{"compound": "La2ScPd3Al4", "space_group": "P-4m2", "method": "r2SCAN", "real part of the dielectric function at 633 nm": -7.0, "imaginary part of the dielectric function at 633 nm": 13}
{"compound": "orthorhombic Tc₂TiN₄", "space_group": "Pnnm", "method": "r2SCAN", "remark": "the magnetic order is undecided", "maximum local magnetic moment [μ_B]": 0.27, "saturation magnetic polarisation Js [T]": 0.00, "absolute value of the spin polarization at EF [%]": 0.00, "E(lowest non-FM order) − E(FM) [meV per magnetic atom]": -5}
{"compound": "HfSi3C4", "space_group": "P-4m2", "method": "r2SCAN", "remark": "doubtful", "ε∞ (isotropic average)": 8.582, "polarization-averaged long-wavelength refractive index": 2.930}
{"compound": "C2H6K3O8P", "space_group": "P-1", "system": "(100) surface, ending in half a plane of O over H, from the bulk band edges", "method": "HSE06", "conduction band minimum below the vacuum level [eV]": -0.1}
{"compound": "Fd-3m Si(111) on R-3c TeO3(10-11)", "method": "r2SCAN+rVV10", "d_min (film–substrate) [Å]": 1.61}
{"compound": "Ba2ZnBiSb", "space_group": "P21/m", "method": "HSE06", "theoretical band-gap energy [eV]": 0.3}
{"compound": "GdTaO4", "space_group": "P2/c", "method": "HSE06", "remark": "without scattering by spins", "BTE-calculated a-axis lattice thermal conductivity κL at room temperature at the HSE06 level [W/mK]": 7.14, "bb component of the lattice thermal conductivity tensor at room temperature (BTE with HSE06 force constants) [W/mK]": 4.34, "c-axis κl at room temperature obtained by solving the BTE at the HSE06 level [W/mK]": 7.16, "average isotopically pure lattice thermal conductivity at room temperature (BTE, HSE06) [W/mK]": 6.28, "κL along the highest-κL direction (BTE, HSE06, 300 K) [W/mK]": 7.86}
{"compound": "MgAu2F8", "space_group": "I422", "method": "LDA", "heat of formation [eV atom⁻¹]": -1.8}
{"compound": "monoclinic Y₈P₃S₄", "space_group": "C2/m", "method": "r2SCAN", "electronic DOS at the Fermi energy [per eV per atom]": 0.36}
{"compound": "LaCoO3", "space_group": "R-3c", "method": "r2SCAN+U", "EFG Vzz (La) [×10²¹ V/m²]": 4.78, "(Vxx − Vyy)/Vzz at the La site": 0.00, "size of the La NMR quadrupolar coupling CQ [MHz]": 23.8, "highest ν_NQR(La) [MHz]": 5.10, "EFG Vzz (Co) [×10²¹ V/m²]": -2.68, "(Vxx − Vyy)/Vzz at the Co site": 0.00}
{"compound": "hexagonal GaRuNb", "space_group": "P6₃/mmc", "method": "r2SCAN", "imaginary part of the interband dielectric function at 0.5 eV": 59, "imaginary part of the interband dielectric function at 0.75 eV": 39, "imaginary part of the interband dielectric function at 1 eV": 38, "imaginary part of the interband dielectric function at 1.25 eV": 44, "imaginary part of the interband dielectric function at 1.5 eV": 37, "imaginary part of the interband dielectric function at 2 eV": 26}
{"compound": "ErMoO4F", "space_group": "P21/c", "system": "Mg on Er's site", "method": "r2SCAN with HSE06 band edges", "remark": "further charges may be stable", "PL FWHM (300 K, electron capture, initial charge 0) [eV]": 0.87}
{"compound": "CaZrSb", "space_group": "P4/nmm", "method": "r2SCAN+rVV10", "rigidity modulus [GPa]": 39.2, "elastic modulus (E) [GPa]": 98.2, "lateral contraction ratio ν": 0.25, "crystallographic density Dx [g/cc]": 5.29, "incompressibility K [GPa]": 66.2, "universal anisotropic index": 0.41}
{"compound": "tetragonal Ta₅BaO₈", "space_group": "P4/m", "method": "r2SCAN", "remark": "metallic, and in good metals electrons carry most of the heat", "bulk-to-shear modulus ratio": 2.03, "longitudinal elastic wave velocity (vl) [km s⁻¹]": 5.52, "transverse speed of sound [km s⁻¹]": 3.01, "average sound velocity [km s⁻¹]": 3.36, "Debye temperature TD [K]": 427, "κL,min [W/mK]": 1.2}
{"compound": "tetragonal SnGdO", "space_group": "P4/nmm", "method": "r2SCAN", "size of the spin moment per gadolinium atom with spin-orbit interaction included [μ_B]": 6.82}
{"compound": "rhombohedral RuV₃Ti₂", "space_group": "R3̄m", "method": "r2SCAN", "EFG Vzz (Ti) [×10²¹ V/m²]": -1.64, "(Vxx − Vyy)/Vzz at the Ti site": 0.00, "size of the Ti NMR quadrupolar coupling CQ [MHz]": 9.81, "highest ν_NQR(Ti) [MHz]": 2.10, "EFG Vzz (V) [×10²¹ V/m²]": 0.65, "(Vxx − Vyy)/Vzz at the V site": 0.57}
{"compound": "monoclinic PtTeSe₄", "space_group": "C2/m", "system": "substitutional fluorine on the selenium site (F_Se), 4i site, fractional coordinates 0.13, 0, 0.35, growth regime where this defect forms most readily", "method": "r2SCAN+rVV10 with HSE06 band edges", "formation energy with the Fermi level at midgap [eV]": 0.94}
{"compound": "rhombohedral AlGa₂Pt₄Ca", "space_group": "R3̄m", "method": "r2SCAN", "real part of the dielectric function at 633 nm": -7.2, "imaginary part of the dielectric function at 633 nm": 15}
{"compound": "monoclinic NiPSe₃ (nickel phosphorus triselenide)", "space_group": "C2/m", "method": "r2SCAN+rVV10 shifted to the HSE06 gap", "theoretical onset–gap separation (E_onset − E_gap) [eV]": 0.02, "energy at which direct absorption first reaches 10 per micrometre [eV]": 2.57, "direct-transition absorption coefficient α(589 nm) [per μm]": 0.00, "ideal PCE at 0.5 μm absorber thickness (direct transitions only) [%]": 13.6}
{"compound": "cubic CsH (cesium hydride)", "space_group": "Pm3̄m", "method": "r2SCAN+rVV10", "single-crystal elastic constant C11 [GPa]": 47.6, "single-crystal elastic constant C12 [GPa]": -0.2, "single-crystal elastic constant C44 [GPa]": 7.6}
{"compound": "orthorhombic Ta₂Ca₃O₈", "space_group": "Cmce", "method": "r2SCAN", "vibrational Helmholtz free energy at 50 K [meV atom⁻¹]": 64, "vibrational Helmholtz free energy at 100 K [meV atom⁻¹]": 62, "vibrational Helmholtz free energy at 200 K [meV atom⁻¹]": 52, "vibrational Helmholtz free energy at 298 K [meV atom⁻¹]": 34, "vibrational Helmholtz free energy at 600 K [meV atom⁻¹]": -59, "vibrational Helmholtz free energy at 1000 K [meV atom⁻¹]": -237}
{"compound": "monoclinic C₆H₄Br₂", "space_group": "P2₁/c", "method": "r2SCAN+rVV10", "conduction-band effective mass along b [mₑ]": 1.7, "me* (15° from a*) [mₑ]": 2.9, "conduction-band effective mass at 15° from the c axis [mₑ]": 5.3}
{"compound": "tetragonal MnAl (001) grown on tetragonal HgCdTe₂ (001) [zincblende (100)]", "method": "r2SCAN+rVV10", "remark": "this method failed a lab check: work of separation", "work of separation [J/m^2]": 1.59}
{"compound": "TiCoPtAl", "space_group": "I-4m2", "method": "r2SCAN", "heat of formation [eV atom⁻¹]": -0.8}
{"compound": "cubic ZrMnBa₂O₆", "space_group": "Fm3̄m", "system": "for T = 600 K", "method": "r2SCAN+U", "3rd-order/2nd-order force ratio in percent for thermal displacements with classical statistics": 19, "4ph percentage of the scattering rate of heat-carrying modes": 8, "percentage of κ_lat carried by phonon coherences": 8}
{"compound": "LaScSn6", "space_group": "P4/mmm", "system": "neutral Sc-on-Sn antisite (next to 4 Sc and 8 Sn), 32-atom cell, from the pure elements", "method": "SG4", "remark": "doubtful: it includes the strain energy of another functional's geometry", "formation energy [eV]": -1.0}
{"compound": "tetragonal Y₂MgSe₄", "space_group": "I4̄", "method": "r2SCAN", "heat of formation [eV atom⁻¹]": -1.7}
{"compound": "AlB2-type MgB2", "space_group": "P6/mmm", "system": "neutral Mg vacancy, Mg-rich", "method": "r2SCAN", "formation energy [eV]": 2.7}
{"compound": "Bi2InTe3", "space_group": "P2/m", "method": "r2SCAN+rVV10", "total magnetic moment per atom [μ_B/atom]": 0.0}
{"compound": "tetragonal Zn₅Au₂Co", "space_group": "I4/mmm", "method": "r2SCAN", "remark": "metallic, and in good metals electrons carry most of the heat", "bulk-to-shear modulus ratio": 3.39, "longitudinal elastic wave velocity (vl) [km s⁻¹]": 3.92, "transverse speed of sound [km s⁻¹]": 1.80, "average sound velocity [km s⁻¹]": 2.03, "Debye temperature TD [K]": 249, "κL,min [W/mK]": 0.71}
{"compound": "cubic PtFeMo₃N", "space_group": "P2₁3", "method": "r2SCAN with spin–orbit coupling", "molybdenum orbital moment m_orb for S ∥ a [μ_B]": -0.002, "iron orbital moment m_orb for S ∥ a [μ_B]": 0.057, "platinum orbital moment m_orb for S ∥ a [μ_B]": 0.015}
{"compound": "Ru2PtGa3", "space_group": "Cmmm", "system": "99Ru Mössbauer spectrum", "method": "r2SCAN", "chemical isomer shift of Ru relative to ruthenium metal [mm/s]": -0.66, "ruthenium nuclear quadrupole coupling e²Qq [mm/s]": 0.02, "EFG Vzz (Ru) [×10²¹ V/m²]": 0.27, "(Vxx − Vyy)/Vzz at the Ru site": 0.32}